Calculated properties

Q: What does DFT-r2SCAN give for Li2BaSbH (Cmcm)?
A: The calculated least direct gap with spin-orbit coupling is 0.99 eV.

Q: What does r2SCAN+rVV10 give for tetragonal F2PoRa2 (I4/mmm)?
A: The calculated least direct gap with spin-orbit coupling is 1.68 eV.

Q: What does r2SCAN+rVV10 give for orthorhombic KTeTl (Pnma)?
A: The calculated least direct gap with spin-orbit coupling is 1.22 eV.

Task: estimate the r2SCAN+rVV10 result for Ba8Sb5I (I-4).
Answer: calculated least direct gap with spin-orbit coupling 1.07 eV